Simulation summary

According to r2SCAN, orthorhombic ordered Hg$_{0.25}$Zn$_{0.75}$O in Pmn2$_1$, orthorhombic has a s$_{11}$(0 K) of 11.8 1/TPa, a s$_{22}$(0 K) of 11.9 1/TPa, a s$_{33}$(0 K) of 8.51 1/TPa, a s$_{12}$(0 K) of -6.03 1/TPa, a s$_{13}$(0 K) of -3.07 1/TPa and a s$_{23}$(0 K) of -3.15 1/TPa.